1. cubic Fe4 Mn1 Ta1 [F-43m]: r²SCAN conventional cell volume 311.8 Å³, number of atoms in the cell 24
2. monoclinic gallium niobate [C2/m]: r²SCAN unit cell volume (24 atoms) 298.6 Å³
3. orthorhombic K1 O6 Sb1 W1 [Imma]: r²SCAN conventional cell volume 539.3 Å³, number of atoms in the cell 36
4. rhombohedral As2 Cu1 Hf1 [R-3m]: GGA-PBEsol volume of the unit cell (hexagonal axes, Z = 3) 216.8 Å³, volume per atom 18.07 Å³
5. Sc5HfC4 [C2/m]: r²SCAN conventional cell volume (Z = 2) 310.8 Å³
6. cubic perovskite cesium cadmium fluoride: PET-MAD-S 1.6 (machine-learned potential) unit cell volume (Z = 1) 89.48 Å³
7. orthorhombic Ge5 Pt3 Y2 [Ibam]: r²SCAN cell volume V (Z = 4) 745.6 Å³
8. rhombohedral As3 Ga1 In3 N1 [R3m]: MACE-MPA-0 (machine-learned potential) unit cell volume (hexagonal axes, 24 atoms) 600.6 Å³
9. BaNb2O3(PO4)2 [R32]: r²SCAN cell volume V (hexagonal axes, Z = 3) 662.9 Å³
10. Ag2In5Sn [Cm]: MACE-MPA-0 (machine-learned potential) unit-cell volume 393.1 Å³, number of formula units Z 2
11. cubic Bi3 O6 Y1 [Ia-3]: r²SCAN unit-cell volume 1321 Å³, number of formula units Z 8
12. monoclinic Cu5 Zn1 [C2/m]: r²SCAN unit cell volume 141.0 Å³, number of atoms in the cell 12
13. tetragonal Nb1 Ta3 W4 [P4/mmm]: r²SCAN cell volume (8 atoms) 134.3 Å³
14. trigonal Au2 Ge2 Te5 [P3m1]: rVV10 unit-cell volume (Z = 1) 243.9 Å³, volume per atom 27.10 Å³
15. CaAg2In [Fm-3m]: GGA-PBEsol unit-cell volume (16 atoms) 332.4 Å³
16. defect chalcopyrite CdAl2Te4: vdW-DF3-opt2 cell volume V (Z = 2) 452.9 Å³
17. tetragonal Ca1 F4 Sr1 [P4/nmm]: GGA-PBEsol conventional cell volume 174.4 Å³, number of formula units Z 2, volume per atom 14.54 Å³
18. chalcopyrite magnesium silicon nitride: MACE-MPA-0+D3(BJ) (machine-learned potential) cell volume V (16 atoms) 168.6 Å³
19. SnTiO3 [Amm2]: GGA-PBE unit cell volume (10 atoms) 131.0 Å³
20. orthorhombic Al1 Cu2 Ga1 O4 [Imm2]: GGA-PBEsol cell volume 334.1 Å³, number of formula units Z 4
21. Ba2AuAg3Ge4 [P-4m2]: GGA-PBEsol cell volume V (Z = 1) 222.2 Å³
22. Cl2O [I41/amd]: r²SCAN+D4 unit-cell volume 521.3 Å³, number of atoms in the cell 24
23. orthorhombic F7 Rb1 Yb1 Zr1 [Cmcm]: r²SCAN unit cell volume 666.8 Å³, number of atoms in the cell 40
24. monoclinic Cd1 Mg1 Se1 Te2 Zn1 [C2]: r²SCAN unit-cell volume (24 atoms) 722.9 Å³, volume per atom 30.12 Å³